According to r²SCAN+rVV10, RbKCa2Sb2 in P4mm has an electron effective mass of 0.75 mₑ.

At the DFT-PBEsol level, Zn5MgSe4Te2 in P3m1, trigonal shows an electron effective mass of 0.11 mₑ.

According to mTASK, InNa3P2O8 in C2/m, monoclinic has an electron effective mass of 0.75 mₑ.

At the DFT-r2SCAN level, Sc2Se3 in C2/m, monoclinic shows an electron effective mass of 0.47 mₑ.

At the HSE06+D3 level, fcc Ar in Fm-3m (at 4 GPa) shows an electron effective mass of 0.48 mₑ. Measurements on Ar (solid, Fm-3m) at ambient pressure find an electron mass of 0.45 m_e (from Wannier series of CH3I impurity, impurity exciton spectra).

According to TASK, LiNa2AsSe4 in I-4, tetragonal has an electron effective mass of 0.76 mₑ.

At the DFT-r2SCAN level, Li6PO5I in F-43m, cubic shows an electron effective mass of 0.53 mₑ.

According to r²SCAN+U, CrCuAgF6 in C2/c, monoclinic has an electron effective mass of 43.00 mₑ.

At the DFT-PBEsol level, In4TlI5 in R-3m, rhombohedral (remark: doubtful) shows an electron effective mass of 0.24 mₑ.

According to r²SCAN+rVV10, Ba4Te3Se in Cmmm has an electron effective mass of 0.40 mₑ.

At the DFT-r2SCAN level, ZnBaO2 in P3121, trigonal shows an electron effective mass of 0.40 mₑ.

At the DFT-r2SCAN level, CsBC3BrF9 in P213 shows an electron effective mass of 17.00 mₑ.